{"compound": "triclinic C2H18CdN2O12S2", "space_group": "P-1, #2", "system": "at a pressure of 1 GPa", "method": "DD-RSH-CAM+SOC", "calculated smallest direct gap [eV]": 10.11}
{"compound": "monoclinic SbGaCl6", "space_group": "C2, #5", "method": "rev-vdW-DF2", "calculated smallest direct gap [eV]": 2.978}
{"compound": "monoclinic RbAlP", "space_group": "C2/m, #12", "system": "[010] axis strained uniaxially by +0.8%", "method": "GGA-PBEsol", "calculated smallest direct gap [eV]": 1.027}
{"compound": "monoclinic Zn2HfO4", "space_group": "C2/m, #12", "system": "+1% (010) biaxial strain", "method": "r2SCAN+D3(BJ)-ATM", "calculated smallest direct gap [eV]": 3.288}